Simulation summary

CrLaO6Sb (Cc) | r²SCAN+U | Neel temperature 5.5 K | mean-field transition temperature TMF 11 K | ΘCW 1.0 K | energy span of the magnon dispersion 3.7 meV | maximum magnon propagation speed 1.1 km s⁻¹ | smallest spin wave velocity 0.64 km s⁻¹
ZnRuTaO6 (P42nm) | r2SCAN | Neel temperature 84 K | mean-field transition temperature TMF 130 K | ΘCW -163 K | energy span of the magnon dispersion 26 meV | maximum magnon propagation speed 12 km s⁻¹ | smallest spin wave velocity 5.8 km s⁻¹